crystal; symmetry; functional; result
niobium vanadium phosphide (NbVP); Pnma, No. 62; r2SCAN meta-GGA; "plasma frequency ω_p 4.2 eV; Fermi-surface rms of the electron group velocity 0.40 ×10⁶ m/s; spin-summed Fermi-level DOS 0.59 per eV per atom; λ_e-ph 0.57; transport electron-phonon coupling constant 0.59; phonon energy at which the cumulative transport electron-phonon coupling reaches half its total 21 meV"
thallium chromium telluride (TlCrTe2); P-3m1, No. 164; DFT (PBEsol); "spin-resolved plasma frequency ω_p (each spin) 1.3 eV; single-spin density of states at the Fermi energy 0.13 per eV per atom; spin-resolved e–ph coupling parameter, either spin 0.39; transport e-ph coupling strength for each spin direction 0.41"
rock-salt titanium(IV) carbide; -; r2SCAN meta-GGA; "plasma frequency ω_p 3.8 eV; Fermi-surface rms of the electron group velocity 0.67 ×10⁶ m/s; electron–phonon coupling-weighted log-average phonon energy ħω_log 50 meV; Allen–Dynes root-mean-square phonon frequency ω_2 58 meV; Eliashberg function moment 2∫ω α²F(ω) dω 690 meV²; phonon energy ħω where cumulative λ(ω) reaches λ/2 64 meV"
ZrZnGaAl; Pmmm; r2SCAN meta-GGA; "ħω_p,a 5.9 eV; b-axis plasma energy 5.6 eV; plasma energy along the c axis 5.7 eV"
holmium osmium germanide (Ho2OsGe2); C2/m, No. 12; r2SCAN meta-GGA; "plasma frequency ω_p 1.9 eV; Fermi-surface rms of the electron group velocity 0.22 ×10⁶ m/s; electron–phonon coupling-weighted log-average phonon energy ħω_log 12 meV; Allen–Dynes root-mean-square phonon frequency ω_2 15 meV; Eliashberg function moment 2∫ω α²F(ω) dω 110 meV²; phonon energy ħω where cumulative λ(ω) reaches λ/2 11 meV"
intermetallic Rh5Zn4Ga; P4/mmm, No. 123; r2SCAN meta-GGA; "plasma frequency ω_p 6.3 eV; Fermi-surface rms of the electron group velocity 0.73 ×10⁶ m/s; spin-summed Fermi-level DOS 0.38 per eV per atom; λ_e-ph 0.16; transport electron-phonon coupling constant 0.17; phonon energy at which the cumulative transport electron-phonon coupling reaches half its total 15 meV"
yttrium zinc telluride (Y4ZnTe3); Cmmm, No. 65; r2SCAN meta-GGA; "ħω_p,a 2.6 eV; b-axis plasma energy 2.5 eV; plasma energy along the c axis 2.2 eV"
yttrium tetraboride; P4/mbm, No. 127; r2SCAN meta-GGA; "plasma frequency ω_p 3.4 eV; Fermi-surface rms of the electron group velocity 0.67 ×10⁶ m/s; electron–phonon coupling-weighted log-average phonon energy ħω_log 38 meV; Allen–Dynes root-mean-square phonon frequency ω_2 59 meV; Eliashberg function moment 2∫ω α²F(ω) dω 800 meV²; phonon energy ħω where cumulative λ(ω) reaches λ/2 42 meV"
zirconium bismuth phosphide (Zr6Bi2P); P-62m, No. 189; r2SCAN meta-GGA; "plasma frequency ω_p 2.3 eV; Fermi-surface rms of the electron group velocity 0.25 ×10⁶ m/s; spin-summed Fermi-level DOS 0.69 per eV per atom; λ_e-ph 0.62; transport electron-phonon coupling constant 0.64; phonon energy at which the cumulative transport electron-phonon coupling reaches half its total 16 meV"
intermetallic ScPtIn; P-62m, No. 189; r2SCAN meta-GGA; "plasma frequency ω_p 3.8 eV; Fermi-surface rms of the electron group velocity 0.35 ×10⁶ m/s; spin-summed Fermi-level DOS 0.84 per eV per atom; λ_e-ph 0.69; transport electron-phonon coupling constant 0.74; phonon energy at which the cumulative transport electron-phonon coupling reaches half its total 11 meV"
Zr5ZnSb3; P63/mcm; PBEsol+SOC; "plasma frequency ω_p 2.5 eV; Fermi-surface rms of the electron group velocity 0.31 ×10⁶ m/s; spin-summed Fermi-level DOS 0.47 per eV per atom; λ_e-ph 0.27; transport electron-phonon coupling constant 0.28; phonon energy at which the cumulative transport electron-phonon coupling reaches half its total 18 meV"
intermetallic Zr5Rh3; P6_3/mcm, No. 193; r2SCAN meta-GGA; "ħω_p,a 2.1 eV; plasma energy along the c axis 3.9 eV"
Sc2Rh3In; P-3m1; r2SCAN meta-GGA; "ħω_p,a 2.2 eV; plasma energy along the c axis 2.1 eV"
1T-tantalum carbosulfide; -; PBEsol+SOC; "plasma frequency ω_p 3.9 eV; Fermi-surface rms of the electron group velocity 0.63 ×10⁶ m/s; spin-summed Fermi-level DOS 0.23 per eV per atom; λ_e-ph 0.49; transport electron-phonon coupling constant 0.67; phonon energy at which the cumulative transport electron-phonon coupling reaches half its total 14 meV"
intermetallic NbMo5; Cmmm, No. 65; r2SCAN meta-GGA; "plasma frequency ω_p 7.5 eV; Fermi-surface rms of the electron group velocity 0.84 ×10⁶ m/s; electron–phonon coupling-weighted log-average phonon energy ħω_log 23 meV; Allen–Dynes root-mean-square phonon frequency ω_2 25 meV; Eliashberg function moment 2∫ω α²F(ω) dω 190 meV²; phonon energy ħω where cumulative λ(ω) reaches λ/2 24 meV"
zirconium copper antimonide (Zr2CuSb3); P-4m2, No. 115; PBEsol+SOC; "ħω_p,a 4.0 eV; plasma energy along the c axis 1.9 eV"